Simulation summary

At the r2SCAN+rVV10 level, an IrGe4(0001)/rhombohedral MoS2(0001) junction shows a shortest distance across of 2.40 Å.

According to r2SCAN+rVV10, a ZrSiS(001)/BaGeO3(001) junction has a shortest distance across of 2.31 Å and an interface dipole of 1.77 eV.

According to r2SCAN+rVV10, an Al6Ge5(10-11)/CaPtF6(01-12) junction has a shortest distance across of 1.71 Å.

According to r2SCAN+rVV10, a Ni2Si(100)/cubic C(110) junction has a shortest distance across of 1.96 Å.

At the r2SCAN+rVV10 level, Pm-3m PrCd(110) on Fd-3m Si(110) shows a shortest distance across of 2.85 Å and an interface dipole of -1.40 eV.

According to r2SCAN+rVV10, a NbAu2(11-20)/AgIn5Se8(001) junction has a shortest distance across of 2.51 Å and an interface dipole of -0.158 eV.

At the r2SCAN+rVV10 level, I41md NbAs(001) on P213 RuSi(100) shows a shortest distance across of 2.54 Å.

According to r2SCAN+rVV10, a PtCoO2(01-12)/tetragonal BaTiO3(110) junction has a shortest distance across of 1.87 Å and an interface dipole of 1.32 eV.

According to r2SCAN+rVV10, I41/amd YSi2(103) on Pnma MoO3(100) has a shortest distance across of 1.65 Å and an interface dipole of -2.24 eV.

According to r2SCAN+rVV10, a BaPd(010)/ZnSe2(100) junction has a shortest distance across of 2.49 Å and an interface dipole of -3.10 eV.

According to r2SCAN+rVV10, a Cr3C2(001)/cubic CuI(110) junction has a shortest distance across of 2.03 Å and an interface dipole of 0.918 eV.

According to r2SCAN+rVV10, a SrMg(110)/Cu2GeS3(010) junction has a shortest distance across of 2.59 Å and an interface dipole of -1.71 eV.

At the r2SCAN+rVV10 level, a SiO2(100) [I-42d]/Sr3GeO(100) junction shows a shortest distance across of 2.35 Å.

At the r2SCAN+rVV10 level, a CuAlS2(110)/Cu2O(110) junction shows a shortest distance across of 1.79 Å.

According to r2SCAN+rVV10, a TiW(100) [bcc (100)]/Ca3SnO(100) junction has a shortest distance across of 1.87 Å and an interface dipole of 2.07 eV.

At the r2SCAN+rVV10 level, a TaAs2(100)/La2O2S(0001) junction shows a shortest distance across of 1.92 Å and an interface dipole of 2.02 eV.